ZrGa2 in No. 191 / MACE-MPA-0 (machine-learned potential) / cell volume V (3 atoms) 52.53 Å³
Ag in Im-3m / MACE-MPA-0 (machine-learned potential) / volume of the conventional unit cell 36.52 Å³ / number of atoms in the cell 2
LuLiO2 in No. 194 / SevenNet-l3i5 (machine-learned potential) / unit-cell volume (8 atoms) 114.7 Å³
BaNd2CuO5 in P4/mbm / r²SCANh / unit cell volume (18 atoms) 261.5 Å³
Ba2Rh3 in No. 164 / r²SCAN+rVV10 / unit cell volume (Z = 1) 156.0 Å³
La3Cu7Pd2 in No. 166 / DFT-PBEsol / unit cell volume (hexagonal axes, 36 atoms) 606.3 Å³
TaNb3S8 in No. 187 / PBE+D3(BJ) / unit cell volume (12 atoms) 225.4 Å³
B2 CuPd in Pm-3m / SevenNet-0 (machine-learned potential) / unit-cell volume (2 atoms) 27.42 Å³
GeSiO4 in No. 5 / DFT-PBEsol / cell volume 375.4 Å³ / number of formula units Z 4
MnPd14Bi in No. 123 / DFT-r2SCAN / unit cell volume 247.2 Å³ / number of atoms in the cell 16
beta-InSe in P63/mmc / PBE+D3(BJ) / volume of the conventional unit cell 236.0 Å³ / number of formula units Z 4
TiMoN2 in No. 38 / r²SCAN+D3(BJ)+SOC / unit cell volume 154.8 Å³ / number of formula units Z 4